ordered Cu3Sn0.5Ge0.5 [Pmm2] / PBE / unit-cell volume 110.8 Å³ / number of atoms in the cell 8
ordered Sr0.2Ca0.8 [P63/mmc] / r2SCAN+rVV10 / unit-cell volume 452.4 Å³ / number of atoms in the cell 10 / volume per atom 45.24 Å³
La2Al4SnSi3 [Amm2] / HSE06 / unit cell volume 412.1 Å³ / number of formula units Z 2
Rb3YU2S6 [C2/m] / r2SCAN+rVV10 / volume of the unit cell 673.7 Å³ / number of formula units Z 2 / volume per atom 28.07 Å³
Sr2Cu2SbAs [Imma] / PBEsol / unit cell volume 553.6 Å³ / number of formula units Z 4 / volume per atom 23.07 Å³
Zn2NF [Fddd] / PET-MAD-S 1.6 (machine-learned potential) / unit cell volume (Z = 8) 352.6 Å³
Ba2CuZn4Ge3 [P-4m2] / r2SCAN / volume of the conventional unit cell (Z = 1) 211.0 Å³ / volume per atom 21.10 Å³
Dy11S16 [P21212] / r2SCAN / conventional cell volume 1149 Å³ / number of formula units Z 2
CaI2 [R-3m] / rev-vdW-DF2 / volume of the unit cell (hexagonal axes, Z = 3) 362.1 Å³ / volume per atom 40.24 Å³
ErCu2Si2 [I4/mmm] / PET-OMat-S (machine-learned potential) / unit-cell volume (10 atoms) 155.2 Å³
hexagonal WN [P-6m2] / MACE-MPA-0 (machine-learned potential) / conventional cell volume (2 atoms) 19.68 Å³
Sn2SSe [Cm] / r2SCAN (remark: doubtful: the cell's symmetry or starting geometry may have kept it from a lower structure) / unit cell volume 210.5 Å³ / number of formula units Z 2
FeW3 [Fm-3m] / PBEsol / cell volume (16 atoms) 233.8 Å³ / volume per atom 14.61 Å³
V4Fe5Al [P4/mmm] / PBEsol / cell volume V (Z = 1) 113.9 Å³
Mg4HgTe5 [R3m] / PBEsol0+SOC / volume of the conventional unit cell (hexagonal axes) 993.3 Å³ / number of formula units Z 3
Ru2CuCo2 [Cm] / PET-OMat-S (machine-learned potential) / cell volume V 124.1 Å³ / number of atoms in the cell 10
LaPtInGa2 [F222] / r2SCAN / unit cell volume (Z = 4) 417.5 Å³
Mg2GeO4 [Fd-3m] / rigid-ion Morse (force field) / volume of the unit cell 580.6 Å³ / number of formula units Z 8
Nb4CN4 [I4/m] / PET-OMAD-S (machine-learned potential) / unit cell volume 202.8 Å³ / number of formula units Z 2
Al3B7O12N2 [P3m1] / r2SCAN / unit cell volume 191.3 Å³ / number of formula units Z 1
Mn3Co2IrSi6 [C2/m] / r2SCAN+rVV10 / unit cell volume (Z = 2) 259.8 Å³
Sr2LaIn [Fm-3m] / PET-OMat-S (machine-learned potential) / volume of the conventional unit cell 612.2 Å³ / number of formula units Z 4 / volume per atom 38.26 Å³
Mg5S3Se2 [Cm] / PET-MAD-S 1.6 (machine-learned potential) / unit cell volume 482.0 Å³ / number of formula units Z 2
Cu5Ag [P2/m] / MACE-MPA-0 (machine-learned potential) / volume of the conventional unit cell (Z = 1) 78.43 Å³ / volume per atom 13.07 Å³
SrZrGaSb [Amm2] / PBE / unit cell volume (8 atoms) 220.7 Å³
ZrTiN [Pmn21] / PET-OMat-S (machine-learned potential) / conventional cell volume (6 atoms) 86.04 Å³ / volume per atom 14.34 Å³
ScNi4Zn [F-43m] / PBEsol / cell volume (Z = 4) 295.5 Å³
ZnAlSbS [R3m] / PBEsol / conventional cell volume (hexagonal axes) 290.1 Å³ / number of atoms in the cell 12 / volume per atom 24.17 Å³
pyrochlore Bi2Sn2O7 [Fd-3m] / r2SCAN / unit cell volume 1199 Å³ / number of atoms in the cell 88
W2MoS4Se2 [P-6m2] / rVV10 / volume of the unit cell (9 atoms) 179.8 Å³
AlRh2Si [P4/mmm] / MACE-MPA-0 (machine-learned potential) / cell volume (4 atoms) 52.93 Å³ / volume per atom 13.23 Å³
V2Pd2C [R-3m] / r2SCAN / volume of the conventional unit cell (hexagonal axes) 185.4 Å³ / number of atoms in the cell 15 / volume per atom 12.36 Å³